## UWB4 [No. 65], +3% biaxial strain in the (001) plane, other dimensions held
HSE06 hybrid DFT results
calculated band gap: 0.00 eV

## sodium bromite [No. 14]
HSE06 hybrid DFT results
calculated band gap: 3.64 eV

## thortveitite-type In2Ge2O7 [C2/m]
HSE06 hybrid DFT results
calculated band gap: 3.86 eV
lab value: band gap = 4.43 eV

## cadmium carbodiimide [No. 166]
r2SCAN meta-GGA results
calculated band gap: 2.77 eV

## AgCuHgGeS4 [I-4]
r2SCAN meta-GGA results
calculated band gap: 0.28 eV

## KGaSe2 [No. 140]
evGW0 results
calculated band gap: 3.98 eV

## BiCoS [No. 198]
HSE06 hybrid DFT results
calculated band gap: 0.95 eV

## Nb6IrRh [No. 200]
r2SCAN meta-GGA results
calculated band gap: 0.00 eV